Task: estimate the r2SCAN result for SrPtSn₃ in I4mm, no. 107.
Answer: B0 70 GPa

Task: estimate the r2SCAN+rVV10 with HSE06 band edges result for the F_S defect in InAsS₃ in Pnma, no. 62 (Wyckoff position 4c at (0.0, 0.25, 0.88), growth conditions giving the defect its lowest formation energy) (remark: further charges may be stable).
Answer: formation energy (EF = Eg/2) -0.16 eV

Q: What does r2SCAN give for Sr₅Al₅Ge in P6̄m2, no. 187?
A: The L* (CIELAB colour) is 79, the CIELAB a* (+ red, − green) is -1, the CIELAB yellow-blue coordinate b* is 3 and the CIELAB chroma is 3.

Task: estimate the r2SCAN+D3(BJ) result for a (112̄0)-oriented surface of RbZnP in P6̄m2, no. 187 (10.1 Å thick).
Answer: surface electron affinity (EA) 2.06 eV

Q: What does r2SCAN give for Rb₄Pa₃Si₄O₁₇ in C2/m, no. 12?
A: The net spin magnetic moment including spin–orbit interaction is 0.84 μB per formula unit.

Task: estimate the r2SCAN+rVV10 result for Tl₂NbOCl₅ in I4mm, no. 107.
Answer: principal component of the electric field gradient at the thallium site -5.56 ×10²¹ V/m², Tl-site field-gradient asymmetry parameter 0.90, principal component of the electric field gradient at the niobium site -13.3 ×10²¹ V/m², Nb-site field-gradient asymmetry parameter 0.00, Nb quadrupolar coupling constant CQ (absolute value) 103 MHz and maximum niobium nuclear quadrupole resonance (NQR) frequency 17.2 MHz

Q: What does r2SCAN+rVV10 give for Fr₂Rb₂OAt₂ in I4/mmm, no. 139?
A: The principal component of the electric field gradient at the oxygen site is -1.19 ×10²¹ V/m², the O-site field-gradient asymmetry parameter is 0.00, the O quadrupolar coupling constant CQ (absolute value) is 0.739 MHz, the maximum oxygen nuclear quadrupole resonance (NQR) frequency is 0.222 MHz, the principal component of the electric field gradient at the astatine site is -3.85 ×10²¹ V/m² and the At-site field-gradient asymmetry parameter is 0.00.

Q: What does r2SCAN with HSE06 band edges give for the Sᵢ defect in trisodium trithioarsenite (Na₃AsS₃) in P2₁3, no. 198 (in the growth regime where the defect forms most readily) (remark: further charges may be stable)?
A: The defect formation energy of the +2 charge state for EF at the valence band edge is 0.02 eV, the defect formation energy of the +1 charge state for EF at the valence band edge is 0.38 eV, the defect formation energy of the 0 charge state for EF at the valence band edge is 0.90 eV and the defect formation energy of the -2 charge state for EF at the valence band edge is 6.23 eV.